Calculated properties

compound	symmetry	system	theory	result
orthorhombic La2Pd3Cu2	Cmcm	-	PBEsol+DMFT at 600 K with a fixed double counting	DMFT magnetic-ion character of the band-edge states (lesser of the two edge values, 0 if there is no gap or a broad band defines it) 0.00 %
Heusler Co2VSi	-	-	PBEsol+DMFT at 600 K with a fixed double counting	DMFT magnetic-ion character of the band-edge states (lesser of the two edge values, 0 if there is no gap or a broad band defines it) 0.00 %
cubic Ti3AlN	Pm-3m	-	r2SCAN+DMFT at 600 K with a fixed double counting	DMFT magnetic-ion character of the band-edge states (lesser of the two edge values, 0 if there is no gap or a broad band defines it) 0.00 %
monoclinic Ti5MoN6	C2/m	-	r2SCAN+DMFT at 600 K	DMFT magnetic-ion character of the band-edge states (lesser of the two edge values, 0 if there is no gap or a broad band defines it) 0.00 %
tetragonal Co2Be	I4/mcm	double counting: fixed, bands: pbesol, kelvin: 600	PBEsol+DMFT at 600 K with a fixed double counting	DMFT magnetic-ion character of the band-edge states (lesser of the two edge values, 0 if there is no gap or a broad band defines it) 0.00 %
trigonal Ni2Pd3Cu	P-3m1	double counting: fixed, bands: pbesol, kelvin: 600	PBEsol+DMFT at 600 K with a fixed double counting	DMFT magnetic-ion character of the band-edge states (lesser of the two edge values, 0 if there is no gap or a broad band defines it) 0.00 %
orthorhombic Mn3FeB2	Fmm2	double counting: fixed, bands: r2scan, kelvin: 600	r2SCAN+DMFT at 600 K with a fixed double counting	DMFT magnetic-ion character of the band-edge states (lesser of the two edge values, 0 if there is no gap or a broad band defines it) 0.00 %
trigonal Cr2N (dichromium nitride)	P-31m	-	PBEsol+DMFT at 600 K	DMFT magnetic-ion character of the band-edge states (lesser of the two edge values, 0 if there is no gap or a broad band defines it) 0.00 %
hexagonal CrFeAs	P-62m	-	r2SCAN+DMFT at 600 K with a fixed double counting	DMFT magnetic-ion character of the band-edge states (lesser of the two edge values, 0 if there is no gap or a broad band defines it) 0.00 %; site-averaged persistent magnetic moment μ_Fe in DMFT 1.09 μB
orthorhombic FeCoSi	Pnma	-	PBEsol+DMFT at 600 K with a fixed double counting	DMFT magnetic-ion character of the band-edge states (lesser of the two edge values, 0 if there is no gap or a broad band defines it) 0.00 %
tetragonal FePd2Pt	P4/mmm	double counting: fixed, bands: r2scan, kelvin: 600	r2SCAN+DMFT at 600 K with a fixed double counting	DMFT magnetic-ion character of the band-edge states (lesser of the two edge values, 0 if there is no gap or a broad band defines it) 0.00 %; site-averaged persistent magnetic moment μ_Fe in DMFT 2.95 μB
CuAl2O4	I-4	double counting: following, bands: r2scan, kelvin: 600	r2SCAN+DMFT at 600 K	DMFT magnetic-ion character of the band-edge states (lesser of the two edge values, 0 if there is no gap or a broad band defines it) 49 %
hexagonal ScFeGe	P-62m	-	r2SCAN+DMFT at 600 K with a fixed double counting	DMFT magnetic-ion character of the band-edge states (lesser of the two edge values, 0 if there is no gap or a broad band defines it) 0.00 %
orthorhombic Co3Al2Sn2	Immm	-	PBEsol+DMFT at 600 K with a fixed double counting	DMFT magnetic-ion character of the band-edge states (lesser of the two edge values, 0 if there is no gap or a broad band defines it) 0.00 %; site-averaged persistent magnetic moment μ_Co in DMFT 0.23 μB
orthorhombic MnFe4	Fmmm	-	PBEsol+DMFT at 600 K with a fixed double counting	DMFT magnetic-ion character of the band-edge states (lesser of the two edge values, 0 if there is no gap or a broad band defines it) 0.00 %; site-averaged persistent magnetic moment μ_Mn in DMFT 2.74 μB
orthorhombic MnPd2	Pnma	-	PBEsol+DMFT at 600 K with a fixed double counting	DMFT magnetic-ion character of the band-edge states (lesser of the two edge values, 0 if there is no gap or a broad band defines it) 0.00 %
Fe2BiO	I41/amd	-	PBEsol+DMFT at 600 K with a fixed double counting	DMFT magnetic-ion character of the band-edge states (lesser of the two edge values, 0 if there is no gap or a broad band defines it) 0.00 %; site-averaged persistent magnetic moment μ_Fe in DMFT 2.71 μB
Sr3Tc4O12	Im-3m	double counting: following, bands: r2scan, kelvin: 600	r2SCAN+DMFT at 600 K	DMFT magnetic-ion character of the band-edge states (lesser of the two edge values, 0 if there is no gap or a broad band defines it) 0.00 %
Ti2Mn3Si	R-3m	double counting: fixed, bands: pbesol, kelvin: 300	PBEsol+DMFT at 300 K with a fixed double counting	DMFT magnetic-ion character of the band-edge states (lesser of the two edge values, 0 if there is no gap or a broad band defines it) 0.00 %
tetragonal Nb3Se2	I4/mmm	-	PBEsol+DMFT at 600 K with a fixed double counting	DMFT magnetic-ion character of the band-edge states (lesser of the two edge values, 0 if there is no gap or a broad band defines it) 0.00 %
Li6OsN4	P42/nmc	double counting: following, bands: pbesol, kelvin: 600	PBEsol+DMFT at 600 K	DMFT magnetic-ion character of the band-edge states (lesser of the two edge values, 0 if there is no gap or a broad band defines it) 0.00 %
cubic TiTa2Mn	F-43m	double counting: fixed, bands: r2scan, kelvin: 600	r2SCAN+DMFT at 600 K with a fixed double counting	DMFT magnetic-ion character of the band-edge states (lesser of the two edge values, 0 if there is no gap or a broad band defines it) 0.00 %
monoclinic FeNi3GaGe3	Pm	double counting: fixed, bands: r2scan, kelvin: 600	r2SCAN+DMFT at 600 K with a fixed double counting	DMFT magnetic-ion character of the band-edge states (lesser of the two edge values, 0 if there is no gap or a broad band defines it) 0.00 %
monoclinic K3Sr5Nb4V4O24	C2	double counting: fixed, bands: pbesol, kelvin: 600	PBEsol+DMFT at 600 K with a fixed double counting	DMFT magnetic-ion character of the band-edge states (lesser of the two edge values, 0 if there is no gap or a broad band defines it) 0.00 %
orthorhombic Mn2Hf3MoN3	Cmme	double counting: following, bands: pbesol, kelvin: 600	PBEsol+DMFT at 600 K	DMFT magnetic-ion character of the band-edge states (lesser of the two edge values, 0 if there is no gap or a broad band defines it) 0.00 %
orthorhombic Ca2NiPdNH	Pmmm	double counting: fixed, bands: pbesol, kelvin: 600	PBEsol+DMFT at 600 K with a fixed double counting	DMFT magnetic-ion character of the band-edge states (lesser of the two edge values, 0 if there is no gap or a broad band defines it) 0.00 %
orthorhombic V2Pd2Pt	Immm	-	PBEsol+DMFT at 600 K with a fixed double counting	DMFT magnetic-ion character of the band-edge states (lesser of the two edge values, 0 if there is no gap or a broad band defines it) 0.00 %
tetragonal Mn3P	I4/mmm	double counting: fixed, bands: r2scan, kelvin: 600	r2SCAN+DMFT at 600 K with a fixed double counting	DMFT magnetic-ion character of the band-edge states (lesser of the two edge values, 0 if there is no gap or a broad band defines it) 0.00 %
Ni6GaSn	P4/mmm	-	r2SCAN+DMFT at 600 K with a fixed double counting	DMFT magnetic-ion character of the band-edge states (lesser of the two edge values, 0 if there is no gap or a broad band defines it) 0.00 %
NiO	Fm-3m	u: 6.0, double counting: following, bands: r2scan, kelvin: 600	r2SCAN+DMFT at 600 K with U = 6 eV	DMFT magnetic-ion character of the band-edge states (lesser of the two edge values, 0 if there is no gap or a broad band defines it) 57 %
orthorhombic VCrGaN	Pnma	double counting: following, bands: r2scan, kelvin: 600	r2SCAN+DMFT at 600 K	DMFT magnetic-ion character of the band-edge states (lesser of the two edge values, 0 if there is no gap or a broad band defines it) 0.00 %
tetragonal Lu2Y2FeCo3C4	P-4m2	double counting: fixed, bands: r2scan, kelvin: 600	r2SCAN+DMFT at 600 K with a fixed double counting	DMFT magnetic-ion character of the band-edge states (lesser of the two edge values, 0 if there is no gap or a broad band defines it) 0.00 %